DFT results

With DFT-r2SCAN, we obtain for FeNi4Cu3 (space group I4/mmm) a bulk modulus K of 193 GPa. With DFT-r2SCAN, we obtain for ordered HfSb0.5As0.5 (space group R3m) a bulk modulus K of 120 GPa. Calculations on K2ZrTe3 (space group P21/c) with r2SCAN+rVV10 yield a bulk modulus K of 18 GPa. With DFT-r2SCAN, we obtain for FePd7 (space group I4/mmm) a bulk modulus K of 185 GPa. With r2SCAN+rVV10, we obtain for C18H16Cl2N2O10 (space group P-1) a bulk modulus K of 14 GPa. Experiment gives La2O3 (P-3m1) a bulk modulus of 113 GPa (A-type hexagonal). With AM05, Reuss's bound, as under hydrostatic pressure, we obtain for A-La2O3 a bulk modulus K of 113 GPa. With DFT-r2SCAN, we obtain for Ti4SiC2As (space group P-6m2) a bulk modulus K of 175 GPa. Calculations on BiRuO3(OH)2 (space group Cc) with DFT-r2SCAN yield a bulk modulus K of 69 GPa.